Calculated properties

According to PET-MAD-S 1.6 (machine-learned potential), monoclinic SiO2 (silica) (P21, no. 4) has a cell volume V (12 atoms) of 178.1 Å³.

At the r²SCAN level, tetragonal CuMoFe2Pt4 (P4/mmm, no. 123) shows a cell volume V (Z = 1) of 113.1 Å³.

At the MACE-MPA-0 (machine-learned potential) level, orthorhombic NbPd3Pt5 (Imm2, no. 44) shows a cell volume V of 282.0 Å³, a number of atoms in the cell of 18 and a volume per atom of 15.67 Å³.

According to r2SCAN+rVV10, orthorhombic Hf2TiO6 (Pbcn, no. 60) has a cell volume V (Z = 4) of 406.4 Å³.

At the r2SCAN+D3(BJ) level, H2SeO4 (P212121) shows a cell volume V of 303.1 Å³ and a number of formula units Z of 4.

At the PBEsol level, layered hexagonal scandium nitride shows a cell volume V of 52.51 Å³ and a number of atoms in the cell of 4.

According to r2SCAN+U+rVV10, R-phase bismuth ferrite has a cell volume V (hexagonal axes, Z = 6) of 369.9 Å³.

According to rev-vdW-DF2, orthorhombic SnGeSeTe (Pmc21, no. 26) has a cell volume V of 224.9 Å³ and a number of formula units Z of 2.

According to PBE, tetragonal KLaNb2O6 (P4/mmm, no. 123) has a cell volume V of 133.4 Å³ and a number of atoms in the cell of 10.

At the PET-OMat-S (machine-learned potential) level, monoclinic NaHTe (P21/m, no. 11) shows a cell volume V (6 atoms) of 147.5 Å³.

According to r²SCAN, monoclinic Gd2Cr3O12 (C2/c, no. 15) has a cell volume V of 887.4 Å³ and a number of atoms in the cell of 68.

According to r²SCAN, Ta4AlC3 MAX phase has a cell volume V (16 atoms) of 204.5 Å³.

According to r²SCAN, hexagonal ZnGa4ON4 (P63mc, no. 186) has a cell volume V (Z = 2) of 230.2 Å³.

At the r²SCAN level, orthorhombic BaSrAuGe2Si (Fmmm, no. 69) shows a cell volume V (Z = 8) of 1246 Å³ and a volume per atom of 25.96 Å³.

At the MACE-MPA-0 (machine-learned potential) level, tetragonal CoTi3Cu4 (P4mm, no. 99) shows a cell volume V of 107.3 Å³ and a number of formula units Z of 1.

According to PET-MAD-S 1.6 (machine-learned potential), hexagonal NbTiSi2 (P-6m2, no. 187) has a cell volume V of 61.89 Å³, a number of formula units Z of 1 and a volume per atom of 15.47 Å³.